## scheelite-type SrMoO4 (I41/a), +4.5% biaxial strain in the (100) plane
AM05 results
calculated E<sub>gap</sub>: 3.72 eV